Computed values

We ran r2SCAN on Fe4Ir (space group R-3m) (along: 0 0 1) and found that its c-axis ideal tensile strength σ<sub>ideal</sub> is 28.1 GPa and its critical strain at the ideal tensile strength is 28 %.